Al$_{5}$AsIn$_{2}$P$_{3}$Sb$_{3}$ (space group Cm) was studied in r²SCAN, where its energy relative to the composition-weighted average of In$_{2}$Al$_{5}$AsSb$_{6}$ and In$_{2}$Al$_{5}$AsP$_{6}$ in their P1 forms equals 37.41 meV per atom.